Calculated properties

Li4P2O7 in C2/c | r²SCAN shifted to the HSE06 gap | photon energy at which the direct absorption coefficient reaches 1 μm⁻¹ 8.51 eV | calculated absorption onset relative to the band gap 0.96 eV | photon energy at which the direct absorption coefficient reaches 10 μm⁻¹ 9.19 eV | linear absorption coefficient (direct transitions, 589 nm) 0.00 per μm | ideal PCE at 0.5 μm absorber thickness (direct transitions only) 0.0 %
Au(110)/BaZnOS(011) junction, coincidence cell 3 | r²SCAN+rVV10 (remark: this method failed a lab check: work of separation) | work of separation (WoS) 1.07 J m⁻²
PbTiO3/NaTa0.5Sb0.5O3 on NdGaO3(001) | a dielectric-dependent hybrid + SOC | valence band offset Ev(PbTiO3) − Ev(NaTa0.5Sb0.5O3) 1.99 eV | calculated band gap Eg of PbTiO3 2.31 eV | calculated band gap Eg of NaTa0.5Sb0.5O3 5.50 eV
Nb3O7Cl in Pnma | DFT (r2SCAN) | Nb 4d orbital occupancy per atom 2.5 | centroid of the occupied Nb 4d PDOS (E_VBM = 0) -3.73 eV | O 2p orbital occupancy per atom 4.8 | centroid of the occupied O 2p PDOS (E_VBM = 0) -2.57 eV | Cl 3p orbital occupancy per atom 5.5 | centroid of the occupied Cl 3p PDOS (E_VBM = 0) -0.90 eV